Calculations on GdPdPt2 [P4/mmm] with r²SCAN yield a density of 15.55 g/cm³, an energy above competing phases of -10 meV/atom, a cohesive energy of 5.84 eV/atom and a states at Fermi level of 0.57 per eV per atom.
With r2SCAN+U fit to orders, Monte Carlo, we obtain for MnFeO3 [Cc] (transition: Néel) a Néel temperature by the fit to orders of 470 K. Experiment gives MnFeO3 (Ia-3) a Néel temperature of 78 K.
With PBE with spin-orbit coupling, by independent particles and with the shift to HSE06's gap, at long wavelengths, we obtain for ThIrSb [F-43m] (gap: HSE06, wavelength: 589, thickness: 500) a long-wave refractive index by independent particles with spin-orbit coupling of 4.33 and a long-wave birefringence by independent particles with spin-orbit coupling of 0.000.
Calculations on an ultrathin sheet of Pb4SSe2Te [Cm] (layer count 2) with rev-vdW-DF2 yield a cleavage energy of 0.44 J/m2.
Calculations on a sheet of BiSb3S3Te3 [Cm] (2 layers) with PBE+D3(BJ) yield a cleavage energy of 0.47 J/m2.
With PBE, we obtain for HfTiRu2O8 [P2/m] (remark: doubtful: the average over energy may be far from the value at the Fermi level itself, and can even change the other way) a density of states within about 0.4 eV of the Fermi level of 0.662 states/eV per atom.
Calculations on LaTcPO [P4/nmm] with r²SCAN (remark: the magnetic order is undecided) yield a net magnetic moment of 0.00 μB/atom.
Calculations on CuAu-ordered CuGaS2 [P-4m2] (carriers: electrons) with PBEsol, with HSE06's band energies yield an acoustic phonons' share of the electrons' resistance, to the nearest 5% of 0.0 % and an electrons' density-of-states mass on HSE06's bands of 0.20 mₑ.
Calculations on TaP [P-6m2] with PBEsol yield an elastic constant C33 of 447.1 GPa, an elastic constant C44 of 215.3 GPa, a Poisson's ratio (Hill average) of 0.244, a longitudinal speed of sound in a polycrystal of 5.892 km/s, a transverse speed of sound in a polycrystal of 3.428 km/s and an elastic Debye temperature of 454.2 K.
With PBEsol, we obtain for Pt3Ni2 [P-3m1] (remark: doubtful: the cell is unstable against strain in DFT) an elastic constant C11 of 266.5 GPa, an elastic constant C12 of 278.9 GPa, an elastic constant C13 of 149.1 GPa, an elastic constant C33 of 397.2 GPa and an elastic constant C44 of 30.75 GPa.
With r2SCAN+rVV10, we obtain for TiAuGa [P63/mmc] a density of 10.74 g/cm³, an energy above competing phases of 9 meV/atom, a cohesive energy of 4.41 eV/atom and a states at Fermi level of 0.54 per eV per atom.
Calculations on TiMoIr3Co3 [P-4m2] (ε_biax = +2% in the (001) plane) with PBEsol yield a theoretical band gap of 0.00 eV.
With PBE, we obtain for Tb3Ni13B2 [P6/mmm] (remark: 4f levels left out) a theoretical band gap of 0.00 eV.
Calculations on Pm2Bi4O9 [C2/m] with r²SCAN (remark: 4f moments left out) yield a net magnetic moment of 0.00 μB/atom.
Calculations on anti-La2O3-type Mg3Sb2 (+1% axial strain in the [11-20] direction) with r²SCAN yield an energy relative to the unstrained cell of 0.403 meV/atom and a uniaxial stress, positive in tension of 0.499 GPa.
Calculations on Cs2LuAlO4 [Pca21] with r²SCAN yield a formation energy of -2.80 eV/atom.